DFT results

Ti2Cd (#12) | PET-MAD-S 1.6 (machine-learned potential) | unit cell volume (6 atoms): 108.9 Å³
Ba3ZrTi2O9 (#123) | PBEsol | unit cell volume (15 atoms): 200.6 Å³ | volume per atom: 13.38 Å³
Na2La7 (P-3m1) | r2SCAN+rVV10 | unit cell volume: 339.9 Å³ | number of formula units Z: 1
SrCaGe (P-62m) | r2SCAN+D3(BJ) | unit cell volume: 270.0 Å³ | number of atoms in the cell: 9 | volume per atom: 30.00 Å³
AlCrGeSe5 (#12) | r2SCAN+rVV10 | unit cell volume: 785.9 Å³ | number of formula units Z: 4 | volume per atom: 24.56 Å³
CaMn2PAs (#156) | MACE-MPA-0 (machine-learned potential) | unit cell volume (5 atoms): 90.20 Å³ | volume per atom: 18.04 Å³
ordered W0.5Mo0.5Cl2 (#8) | r2SCAN+U+rVV10 | unit cell volume: 282.5 Å³ | number of atoms in the cell: 12
In2Ga2P3Bi (Cm) | PBE | unit cell volume: 425.3 Å³ | number of atoms in the cell: 16 | volume per atom: 26.58 Å³
CaLa3Te4 (Pm-3m) | r2SCAN+rVV10 | unit cell volume: 267.0 Å³ | number of atoms in the cell: 8
LiZn2ScSe4 (#121) | PBEsol | unit cell volume (Z = 2): 380.7 Å³
Rh2CrSi (#63) | r2SCAN | unit cell volume (16 atoms): 213.9 Å³
Ba2SnBi2 (#71) | r2SCAN | unit cell volume (Z = 2): 384.6 Å³
NaRhF6 (#148) | PBEsol (remark: doubtful: two programs disagree under PBEsol) | unit cell volume (hexagonal axes): 368.1 Å³ | number of atoms in the cell: 24
hafnium(IV) oxide (#31) | TM | unit cell volume (Z = 2): 66.30 Å³
CsSnFBr2 (#11) | HSE06 | unit cell volume (10 atoms): 331.5 Å³
GaTe (R-3m) | rVV10 (remark: doubtful: it relaxed to a cell whose proportions differ from the given one's by over 8%) | unit cell volume (hexagonal axes, Z = 6): 379.8 Å³
Y8Pt3Se4S (#166) | r2SCAN | unit cell volume (hexagonal axes): 1163 Å³ | number of atoms in the cell: 48
MgCd2ZnS4 (#8) | vdW-DF-C09 | unit cell volume: 371.0 Å³ | number of formula units Z: 2
La6Rh3Sn (P21/m) | r2SCAN | unit cell volume: 607.8 Å³ | number of atoms in the cell: 20
Be5STe4 (#160) | SevenNet-l3i5 (machine-learned potential) | unit cell volume (hexagonal axes): 633.2 Å³ | number of formula units Z: 3 | volume per atom: 21.11 Å³
Sr2MgN2 (#139) | PBEsol (remark: doubtful: it relaxed to a cell whose proportions differ from the given one's by over 8%) | unit cell volume: 197.4 Å³ | number of formula units Z: 2
KPdS6I (#149) | PBEsol | unit cell volume: 239.9 Å³ | number of atoms in the cell: 9
Ta2Ru3CrN6 (#12) | r2SCAN | unit cell volume: 240.5 Å³ | number of atoms in the cell: 24 | volume per atom: 10.02 Å³
ordered BeGeP0.5As1.5 (#5) | PET-OMat-S (machine-learned potential) | unit cell volume: 314.0 Å³ | number of atoms in the cell: 16
LuZnGa2 (#123) | mBEEF | unit cell volume (Z = 1): 71.15 Å³
Sn3CdO4 (#12) | rev-vdW-DF2 | unit cell volume (32 atoms): 528.9 Å³
Cs2CrTiCl6 (#12) | r2SCAN | unit cell volume: 568.0 Å³ | number of atoms in the cell: 20 | volume per atom: 28.40 Å³
BiSb3S6 (R3m) | PBE+D3(BJ) | unit cell volume (hexagonal axes): 721.6 Å³ | number of formula units Z: 3 | volume per atom: 24.05 Å³
CaBi (#123) | r2SCAN | unit cell volume (Z = 1): 61.34 Å³
KBrF2 (#12) | r2SCAN | unit cell volume (8 atoms): 191.0 Å³
ordered In0.5Ga0.5As (#156) | PET-OMAD-S+D3(BJ) (machine-learned potential) | unit cell volume (8 atoms): 197.5 Å³ | volume per atom: 24.69 Å³
MnCo2 (#164) | PET-OMat-S (machine-learned potential) | unit cell volume: 30.67 Å³ | number of formula units Z: 1